Simulation summary

According to r2SCAN, Ag₂Cu₂F₅ (space group Cm) has a magnetic moment of 1.00 μB/formula unit.
At the HSEsol level, Cs2BeTeS (space group Ima2) shows a magnetic moment of 0.00 μB/formula unit.
At the PBEsol level, IrIn₂BiO₈ (space group Cmmm) (remark: not the ground state) shows a magnetic moment of 1.51 μB/formula unit.
According to r2SCAN+D3, Ce₁₅B₈N₂₅ (space group R3̄c) has a magnetic moment of 9.00 μB/formula unit.
According to r2SCAN, RbZnP (space group P6₃/mmc) has a magnetic moment of 0.00 μB/formula unit.
At the r2SCAN+U level, Tl2BaNp3O12 (space group C2/m) shows a magnetic moment of 1.00 μB/formula unit.
At the r2SCAN level, CaNiSb (space group F4̄3m) shows a magnetic moment of 0.00 μB/formula unit.
According to r2SCAN, CrZrF₆ (space group Fm3̄m) (remark: another spin order may be lower) has a magnetic moment of 4.0 μB/formula unit.
According to r2SCAN+U, La₃Bi₅O₁₂ (space group P1̄) has a magnetic moment of 0.00 μB/formula unit.
According to PBE, Hf9Co2As4 (space group P4/mbm) has a magnetic moment of 0.00 μB/formula unit.
At the r2SCAN level, Fe3GaN (space group Cmcm) shows a magnetic moment of 6.70 μB/formula unit.
According to r2SCAN+rVV10, TlBiGe2Se6 (space group P1) has a magnetic moment of 0.00 μB/formula unit.
At the r2SCAN+rVV10 level, Cs₂PuCl₄ (space group I4/mmm) shows a magnetic moment of 6.00 μB/formula unit.
At the r2SCAN+rVV10 level, AgTaSb₂S₆ (space group P1̄) shows a magnetic moment of 0.00 μB/formula unit.
At the PBEsol level, In₃TiAl₂Sb₆ (space group Pmm2) (remark: another spin order may be lower) shows a magnetic moment of 0.95 μB/formula unit.
According to r2SCAN, AlRh₃O₆ (space group R3) has a magnetic moment of 0.00 μB/formula unit.
At the PBE level, Ca₅Pd₂N₆ (space group I4/mmm) shows a magnetic moment of 0.00 μB/formula unit.
According to PBEsol, Cr₅AlSi₄ (space group P4/mmm) (remark: another spin order may be lower) has a magnetic moment of 6.25 μB/formula unit.
At the r2SCANh level, GaTa₃N₆ (space group Cmc2₁) shows a magnetic moment of 0.00 μB/formula unit.
At the AM05 level, MnFePtNi₅ (space group Immm) (remark: another spin order may be lower) shows a magnetic moment of 9.51 μB/formula unit.
At the r2SCAN level, TiMoTe (space group I4/mmm) shows a magnetic moment of 0.00 μB/formula unit.
At the r2SCAN+D4 level, P3N3Br6Cl2 (space group Cm) shows a magnetic moment of 0.00 μB/formula unit.
At the r2SCAN level, YMg3N3 (space group P63/mmc) shows a magnetic moment of 0.00 μB/formula unit.
According to r2SCAN, CaLuThB₃N₆ (space group P1̄) has a magnetic moment of 0.00 μB/formula unit.
At the r2SCAN level, LiMg₁₅ (space group P6̄m2) shows a magnetic moment of 0.00 μB/formula unit.
According to r2SCAN+rVV10, As₂TeSe₆ (space group C2/m) has a magnetic moment of 0.00 μB/formula unit.
According to r2SCAN+rVV10, Cs₂SiAs₂ (space group P4₂/mcm) has a magnetic moment of 0.00 μB/formula unit.
At the r2SCAN level, Y₅Si₃N₉ (space group Cmce) shows a magnetic moment of 0.00 μB/formula unit.
According to PBEsol+SOC, MnNiCu2 (space group I4/mmm) has a magnetic moment of 4.14 μB/formula unit.
According to vdW-DF3-opt2, Mo3Sb7 (space group Im-3m) has a magnetic moment of 0.00 μB/formula unit.
According to r2SCAN+rVV10, SbB₂CO₆ (space group P2₁/c) has a magnetic moment of 0.00 μB/formula unit.
According to r2SCAN, cubic SrMoO₃ has a magnetic moment of 0.00 μB/formula unit.